Calculated properties

We ran r2SCAN with HSE06 band edges on interstitial H in YMo2SbO9 (space group C2/c) and found that its unpaired-electron count n_unp at a net charge of +1 is 0.00, its unpaired-electron count n_unp at a net charge of 0 is 1 and its unpaired-electron count n_unp at a net charge of -1 is 0.00.
When an Al dopant on a Sn site in SnZn2Se4 (space group I-4) is calculated with r2SCAN+rVV10 with HSE06 band edges (remark: further charges may be stable), the unpaired-electron count n_unp at a net charge of 0 is 1 and the unpaired-electron count n_unp at a net charge of -1 is 0.00.
When N on O's site in BaCO3 (space group Pmmn) (site 4e at 0.25 0.55 0.63) is calculated with r2SCAN with HSE06 band edges, the unpaired-electron count n_unp at a net charge of +1 is 0.00, the unpaired-electron count n_unp at a net charge of 0 is 1 and the unpaired-electron count n_unp at a net charge of -1 is 0.00.
When a S vacancy in ordered MoSe1.5S0.5 (space group P3m1) is calculated with r2SCAN+rVV10 with HSE06 band edges, the unpaired-electron count n_unp at a net charge of 0 is 0.00 and the unpaired-electron count n_unp at a net charge of -1 is 1.